Calculated properties

Within DFT-r2SCAN, RbPH2 (space group C2/c) is found to have a mean Bader charge (Rb) of 0.81 e, a mean Bader charge (P) of 0.31 e and a mean Bader charge (H) of -0.56 e.
Within DFT-r2SCAN, PtNi$_3$La$_4$ (space group Pmm2) is found to have a formation energy of -0.51 eV/atom.
Within r2SCAN+rVV10, PaLiBr$_4$ (space group C2/m) is found to have an energy above hull of 62 meV/atom, a cohesive energy of 4.01 eV/atom, a density of 5.20 g/cm³ and a formation energy with spin-orbit coupling of -1.594 eV/atom.
Conduction electrons in ordered InAs$_{0.875}$P$_{0.125}$ (space group F$\bar{4}$3m) was studied in HSE06+SOC, where its Seebeck coefficient at 300 K (doping 1e+18 per cm³) equals -105 μV/K and its Seebeck coefficient at 300 K (doping 1e+19 per cm³) equals -35 μV/K.
Mn3CoPd2 (space group P4/mmm) was studied in DFT-r2SCAN, where its largest atomic moment equals 4.10 μB, its magnetisation equals 1.95 T, its size of the spin polarisation at Fermi level equals 27 % and its lead of parallel spins over the best other order equals 32 meV per magnetic atom.
AcScMoO6 (space group P312) was studied in DFT-r2SCAN, where its energy above hull equals 48 meV/atom, its cohesive energy equals 6.48 eV/atom, its density equals 5.93 g/cm³ and its formation energy with spin-orbit coupling equals -3.115 eV/atom.
the cubic AgBr(100)/trigonal La$_2$O$_2$S(0001) heterojunction, fit 3 was studied in r2SCAN+rVV10 with HSE06 band edges, where its valence offset (film less substrate) equals 0.472 eV and its conduction offset (film less substrate) equals -1.67 eV.
Within MACE-MPA-0 (machine-learned potential), CuY$_2$O$_2$ (space group I4/mmm) is found to have a volume of 18.5 Å³/atom.
Within DFT-r2SCAN, TiHfC (space group P3m1) is found to have an elastic constant (C11) of 344 GPa, an elastic constant (C12) of 67.2 GPa, an elastic constant (C13) of 50.6 GPa, an elastic constant (C33) of 275 GPa, an elastic constant (C44) of 19.1 GPa and an elastic constant (C14) of 34.0 GPa.
perovskite MnNaF$_3$ was studied in r2SCAN+U, where its largest atomic moment equals 4.25 μB, its magnetisation equals 0.00 T and its lead of parallel spins over the best other order equals -22 meV per magnetic atom.
A complex of fluorine on the nitrogen site and beryllium on the gallium site in hexagonal GaN was studied in DFT-r2SCAN, where its metastable transition level above valence band (0/-1) equals 2.12 eV.
Mg$_3$O$_2$Se (space group Cmcm) was studied in r2SCAN+rVV10, where its magnetic moment equals 0.00 μB/atom.
CsCmPo$_2$ (space group R$\bar{3}$m) was studied in r2SCAN+rVV10, where its net moment equals 0.00 μB per formula unit.
amorphous 66.7HfO$_2$·24.7Nb$_2$O$_5$·8.7Ta$_2$O$_5$ was studied in r2SCAN+rVV10 (remark: a learned potential made the glass; this method failed its lab check; its conductivities tend to be low), where its Allen-Feldman thermal conductivity at 300 K equals 0.706 W/(m K) and its thermal diffusivity at 300 K equals 0.313 mm²/s.
Within DFT-r2SCAN, Li4TaNb3O12 (space group R3) (remark: signs depend on the cell's orientation) is found to have a Pockels coefficient (r33) of 26.6 pm/V, a Pockels coefficient (r51) of 16.1 pm/V, a Pockels coefficient (r13) of 9.06 pm/V, a Pockels coefficient (r22) of -4.78 pm/V, a Pockels coefficient (r11) of 0.25 pm/V and a Pockels coefficient (r41) of 0.00 pm/V.
Within DFT-r2SCAN, Nb2Rh4Zn3 (space group C2/m) is found to have a nearest neighbours (Zn–Zn) of 2.56 Å, a nearest neighbours (Nb–Rh) of 2.65 Å and a nearest neighbours (Rh–Zn) of 2.65 Å.
IrTa$_3$N (space group Cmcm) was studied in DFT-r2SCAN, where its states at the Fermi level per eV per atom of its element (Ta 5d) equals 0.75, its states at the Fermi level per eV per atom of its element (Ir 5d) equals 0.56 and its states at the Fermi level per eV per atom of its element (N 2p) equals 0.062.
Within r2SCAN+U, Pd$_3$NiK$_3$O$_8$ (space group C2/m) is found to have a magnetic moment of 0.00 μB/atom.
Within DFT-r2SCAN, Al$_5$C$_3$N (space group P6$_3$mc) (temperature: 300 K) is found to have a lattice thermal conductivity (a) of 29 W/(m K), a lattice thermal conductivity (b) of 29 W/(m K) and a lattice thermal conductivity (c) of 20 W/(m K).
PdIrSr$_2$N (space group P4/mmm) was studied in DFT-r2SCAN, where its states at the Fermi level per eV per atom of its element (Sr 4d) equals 0.22, its states at the Fermi level per eV per atom of its element (Ir 5d) equals 0.45, its states at the Fermi level per eV per atom of its element (Pd 4d) equals 0.14 and its states at the Fermi level per eV per atom of its element (N 2p) equals 0.20.
ZrMnSe$_3$ (space group P2$_1$/m) (temperature: 600 K) was studied in r2SCAN+rVV10, where its cubic forces at classical thermal displacements percent of harmonic equals 28, its four phonon percent of heat carrying phonons scattering equals 23 and its tunnelling percent of conductivity equals 27.
La2ZrZn (space group P4mm) was studied in DFT-r2SCAN, where its states at the Fermi level equals 0.90 per eV per atom.
Within DFT-PBEsol, YBaSe$_2$F (space group P4/mmm) (under biaxial strain of -3% in the (001) plane, other dimensions fixed) is found to have a static dielectric constant of 29.6.
Within r2SCAN+rVV10, cubic BeTe(110)/orthorhombic AlInN$_2$(100) [wurtzite (11-20)] is found to have a work of separation of 1.38 J/m², a shortest distance across of 1.53 Å and an interface dipole of 0.63 eV.
Within r2SCAN+rVV10, ordered GaSb$_{0.25}$As$_{0.75}$ (space group P$\bar{4}$3m) (temperature: 600 K) is found to have a frequency below which heat is carried (50%) of 50 cm-1 and a frequency below which heat is carried (90%) of 118 cm-1.
Within DFT-r2SCAN, IrTi$_6$Te$_2$ (space group P$\bar{6}$2m) is found to have a shear modulus of 60.0 GPa, a Young's modulus of 157 GPa, a Poisson ratio of 0.31, a density of 7.56 g/cm³, a hydrostatic bulk modulus of 134 GPa and a universal anisotropy index of 0.12.
Chlorine on the sulfur site in YSI (space group R3m) was studied in the study of a defect in HSE06 (in r2SCAN+rVV10's lattice), where its defect's donor level by HSE06, below the conduction-band bottom equals 0.49 eV, its defect's acceptor level by HSE06, above the valence-band top equals 3.63 eV and its defect's deepest level by HSE06, from the nearer band edge equals 0.49 eV.
Within r2SCAN shifted to the HSE06 gap, NpBaLiN$_3$ (space group Cmcm) is found to have a refractive index at 589 nm (along a) of 3.23, a refractive index at 589 nm (along b) of 2.64 and a refractive index at 589 nm (along c) of 2.98.
GaNb$_4$C$_2$ (space group P6$_3$/mmc) was studied in the RPA on formation and cohesion (on r2SCAN's orbitals), where its formation energy by the RPA equals -0.62 eV per atom and its cohesive energy by the RPA equals 7.01 eV per atom.
AlCo$_5$O$_8$ (space group R$\bar{3}$m) (temperature: 600 K) was studied in r2SCAN+U, where its frequency below which heat is carried in 100 nm grains (50%) equals 131 cm-1 and its frequency below which heat is carried in 100 nm grains (90%) equals 324 cm-1.
Within r2SCAN+DMFT at 600 K with J = 0.6 eV and a fixed double counting, Ru$_2$CrV (space group Fm$\bar{3}$m) (j: 0.6, double counting: fixed, bands: r2scan, kelvin: 600) is found to have a magnetic ions' share of the states at the poorer edge of the gap by DMFT, taken as 0 if there is no gap or a wide band sets it of 0.00 %.
Within DFT-r2SCAN, Zn$_2$Ag$_3$Ba (space group Cmcm) is found to have a resistivity times mean free path along worst axis of 32.7 ×10⁻¹⁶ Ω m².